DFT results

r²SCAN+rVV10 run on Ga3OCl5 (100) (space group P21/c) finished: surface energy per unit area = 0.1 J/m^2
r²SCAN run on MnSi15N32 (space group R-3), (13-41) surface (remark: may be polar) finished: surface energy per unit area = 3.3 J/m^2